Simulation summary

r2SCAN gives hexagonal V4AlC2As [P-6m2] a ΔE_hull of 52 meV/atom, a crystal binding energy relative to isolated atoms of 5.63 eV/atom, a DOS at EF of 0.49 per eV per atom, a band value of the electronic specific heat coefficient of 9.28 mJ/(mol K²) and a density of 5.78 g/cc.

r2SCAN gives V3W [P4/mmm] a ΔE_hull of 7 meV/atom, a crystal binding energy relative to isolated atoms of 5.54 eV/atom, a DOS at EF of 1.21 per eV per atom, a band value of the electronic specific heat coefficient of 11.44 mJ/(mol K²), a density of 10 g/cc and a ΔHf (incl. SOC) of -0.037 eV/atom.

r2SCAN predicts that monoclinic Hf3Zr2As2 [C2/m] has a ΔE_hull of 95 meV/atom, a crystal binding energy relative to isolated atoms of 5.94 eV/atom, a DOS at EF of 0.71 per eV per atom, a band value of the electronic specific heat coefficient of 11.76 mJ/(mol K²), a density of 10.2 g/cc and a ΔHf (incl. SOC) of -0.768 eV/atom.

r2SCAN gives monoclinic BaSn2O3 [C2] a vibrational entropy S_vib at T = 50 K of 30.0 J/(mol K), a vibrational entropy S_vib at T = 100 K of 70.8 J/(mol K), a vibrational entropy S_vib at T = 200 K of 136.2 J/(mol K), a vibrational entropy S_vib at T = 298 K of 184.2 J/(mol K), a vibrational entropy S_vib at T = 600 K of 280.8 J/(mol K) and a vibrational entropy S_vib at T = 1000 K of 355.2 J/(mol K).

PBEsol gives PdTe2 [Pa-3] a lowest optical-branch frequency at the BZ center (negative for an imaginary mode) of 54.63 cm^-1, a constant-pressure heat capacity at 300 K of 74.22 J/(mol K) and an entropy at 298.15 K of 130.26 J/(mol K). When PdTe2 (P-3m1) is measured, the heat capacity is 18.31 cal/(mol K) (298 K). When PdTe2 (hexagonal, P-3m1) is measured, the standard entropy is 126.6 J/(mol K) (298 K).

r2SCAN predicts that B23Cu5Fe72 glass (remark: a learned potential made the glass) has a vibrational contribution to the entropy at 300 K of 2.92 k_B per atom and a zero-point energy (ZPE) of 50.5 meV/atom.

r2SCAN+rVV10 predicts that tetragonal Sr4AlBi4 [P42/nmc] has a ΔE_hull of 38 meV/atom, a crystal binding energy relative to isolated atoms of 3.31 eV/atom, a DOS at EF of 0.49 per eV per atom, a band value of the electronic specific heat coefficient of 10.35 mJ/(mol K²), a density of 6.14 g/cc and a ΔHf (incl. SOC) of -0.907 eV/atom.

r2SCAN predicts that Cu3Al2 [R-3m] has a ΔE_hull of 39 meV/atom, a crystal binding energy relative to isolated atoms of 3.97 eV/atom, a DOS at EF of 0.16 per eV per atom, a band value of the electronic specific heat coefficient of 1.90 mJ/(mol K²) and a density of 6.45 g/cc. In experiments on Cu3Al2 (δ), the density is 6.25 g/cm³.

PBEsol+DMFT predicts that Ti2MnCdC [P4/mmm] has a Sommerfeld coefficient γ of 13.650 mJ/(mol K²).

r2SCAN gives monoclinic CaIrO4 [P21] a vibrational entropy S_vib at T = 50 K of 7.2 J/(mol K), a vibrational entropy S_vib at T = 100 K of 28.2 J/(mol K), a vibrational entropy S_vib at T = 200 K of 75.6 J/(mol K), a vibrational entropy S_vib at T = 298 K of 116.4 J/(mol K), a vibrational entropy S_vib at T = 600 K of 206.4 J/(mol K) and a vibrational entropy S_vib at T = 1000 K of 279.0 J/(mol K).

r2SCAN gives tetragonal Ca2ScAg3 [P4/mmm] a ΔE_hull of 30 meV/atom, a crystal binding energy relative to isolated atoms of 3.06 eV/atom, a DOS at EF of 0.71 per eV per atom, a band value of the electronic specific heat coefficient of 9.96 mJ/(mol K²) and a density of 5.36 g/cc.

a learned potential, harmonic, at constant volume, without any electrons' part, on a structure that the potential relaxed and DFT didn't predicts that orthorhombic Ba2Fe2O5 [Imma] has a harmonic phonon heat capacity at 298 K calculated with a machine-learned potential of 187.2 J/(mol K).

r2SCAN gives ScZr2In [I4/mmm] a ΔE_hull of 30 meV/atom, a crystal binding energy relative to isolated atoms of 4.75 eV/atom, a DOS at EF of 0.74 per eV per atom, a band value of the electronic specific heat coefficient of 6.92 mJ/(mol K²) and a density of 6.31 g/cc.

a learned potential, quasi-harmonic to first order, at constant pressure, without any electrons' part, on a structure that the potential relaxed and DFT didn't predicts that orthorhombic SrY2O4 [Pnma] has a molar heat capacity Cp at 300 K using a machine-learning force field of 147.0 J/(mol K).

PBEsol+DMFT gives D019 Ti3Al a Sommerfeld coefficient γ of 7.828 mJ/(mol K²).

r2SCAN predicts that orthorhombic Mn3NiPt4 [Cmmm] has a ΔE_hull of 6 meV/atom, a crystal binding energy relative to isolated atoms of 5.24 eV/atom, a DOS at EF of 0.54 per eV per atom, a band value of the electronic specific heat coefficient of 10.24 mJ/(mol K²), a density of 14.61 g/cc and a ΔHf (incl. SOC) of -0.588 eV/atom.